First-principles data

O12Pu3Rb2V (C2/m) | r²SCAN+U | heat of formation -2.50 eV per atom
AgBa (Pnma) | r2SCAN meta-GGA | mean force-constant self-term for Ba 37 N/m | mean force-constant self-term for Ag 31 N/m
Ba4Hf3O12Sn (P4/mmm) | r²SCAN-L | average volume per atom 14.4 Å^3/atom
perovskite F3KMg | HSE06+D3 | bulk modulus 79 GPa; vs observed: bulk modulus 75.6 GPa (perovskite, single crystal, 298 K, adiabatic, ultrasonic pulse)
Cr2PdTe6 (P-31m), uniaxial [11-20] strain of +0.5% | HSE06 hybrid DFT | computed band gap 0.00 eV
Hf4InS8 (R-3m) | r²SCAN+rVV10 | plasma energy 2.10 eV | rms electron group velocity at EF 3.67 ×10⁵ m/s | λ × ρ0 42.5 ×10⁻¹⁶ Ω m² | minimum plasma frequency 0.53 eV | largest principal plasma frequency 2.54 eV | best-axis ρλ 29.0 ×10⁻¹⁶ Ω m²
W4CrFePtCu (P21/m) | r2SCAN meta-GGA | magnetic moment per atom 0.00 μ_B/atom
CsI6ScSn (P312), Sn-119 Mossbauer data | r²SCAN+rVV10 | Sn isomer shift δ (vs. CaSnO3 or SnO2) 4.00 mm/s | nuclear quadrupole splitting of Sn 0.00 mm/s | main component Vzz of the EFG tensor at Sn 0.039 ×10²¹ V/m² | asymmetry parameter of the electric field gradient at Sn 0.00
AuNiPdSn2 (P3m1) | MS1 | heat of formation -0.31 eV per atom
CeNiSn (P63/mmc) | r2SCAN meta-GGA | N(EF) including spin-orbit coupling 1.19 per eV per atom
Cr2Sb2Sr (P-3m1) | DFT-LDA | average volume per atom 25.5 Å^3/atom
O13Te6Zn (R-3) | r2SCAN meta-GGA (remark: without LO-TO splitting) | highest Γ-point phonon frequency 781 cm-1
LiLa2AuO2Te2 (P-4m2) | revTPSS | computed lowest direct band-gap energy E_dir 1.365 eV
CoRhPt6 (P4/mmm) | r2SCAN meta-GGA | real relative permittivity (n² − k²) at 633 nm -19 | Im(ε) at 633 nm 29
Cl4LaNa (C2/c) | r²SCAN+rVV10 | heat of formation -2.60 eV per atom
C7H8OS2 (Pca21) | r²SCAN+rVV10 | average QTAIM atomic volume of C 9.6 Å^3 | average QTAIM atomic volume of H 6.1 Å^3 | average QTAIM atomic volume of O 17.6 Å^3 | average QTAIM atomic volume of S 21.9 Å^3
In2NiO6Sn (R3) | r²SCAN+U | bulk modulus 176 GPa
TiCoPt (Cmcm) | r2SCAN meta-GGA | d(log moment)/d(log volume) 3.62 | bulk modulus of elasticity 189 GPa
Sr2NbN3 (C2/c), +1% biaxial strain in the (001) plane | SevenNet-0+D3(BJ) (machine-learned potential) | average volume per atom 17.7 Å^3/atom
Rh4Y3Zr (P4/mmm), ε_biax = -2% in the (001) plane | DFT (PBEsol) (remark: doubtful: the k-mesh, or the interpolation on it, may be too coarse) | mean density of states in a window of roughly ±0.2 eV centred on EF 0.488 states/eV per atom
CsTl2UCl6 (R3) | HSE06 hybrid DFT | maximum absolute local magnetic moment on U (atomic-sphere integration) 2.72 μB
Mn3Ta2V (P-3m1) | r2SCAN meta-GGA | spin polarization of the current (negative for minority spin) 0.00 % | min. plasma freq. over all directions 4.62 eV | maximum directional plasma frequency ωp,max 4.63 eV | ρλ figure of merit 15.8 10⁻¹⁶ Ω m² | resistivity times electron mean free path along the axis where the product is smallest 15.7 10⁻¹⁶ Ω m² | highest ρλ among the transport axes 15.8 10⁻¹⁶ Ω m²
CuAlCr4S8 (F-43m) | r²SCAN and HSE06 | high-frequency dielectric constant 7.85 | lattice contribution to the static dielectric constant 2.22 | optical refractive index 2.80 | double refraction 0.000 | reflectance in the transparent region below the gap 0.225 | αe 40.7 Å³ per formula unit
Co2Si5 (P-3m1) | r2SCAN meta-GGA | average volume per atom 13.4 Å^3/atom
ordered In0.75Ga0.25Se0.5S0.5 (R3m) | PBEsol+D3 | reciprocal of the direction-averaged inverse hole effective mass 0.170 m_0 | GH 20.96 GPa | VRH-averaged elastic modulus E 53.31 GPa | C11 81.11 GPa | C12 28.18 GPa
Al2HfMgPt2 (P-3m1) | r2SCAN meta-GGA | average imaginary part of the interband relative permittivity (800–2500 nm) 28
FeNi2 (Cmcm) | r2SCAN meta-GGA | average QTAIM atomic volume of Fe 10.4 Å^3 | average QTAIM atomic volume of Ni 11.3 Å^3
Am2CmN3 (P-3m1) | r2SCAN meta-GGA | total magnetic moment 19 μB per formula unit | μ0M 2.35 T | P(EF) 100 %
arsenopyrite-type RuSSb | r2SCAN meta-GGA | energy spacing of the two uppermost valence bands 0.00 eV
C26H10F4S4 (P21/c) | r²SCAN+D3(BJ) (remark: without LO-TO splitting) | highest Γ-point phonon frequency 3241 cm-1
Fr2NaHgF6 (Fm-3m) | r2SCAN meta-GGA | plasma energy 0.68 eV | rms electron group velocity at EF 0.65 ×10⁵ m/s | λ × ρ0 79.3 ×10⁻¹⁶ Ω m² | transport spin polarisation -100 %
Ir2Pt (I4/mmm) | r2SCAN meta-GGA | average partial charge on iridium by Bader partitioning 0.07 e | average partial charge on platinum by Bader partitioning -0.15 e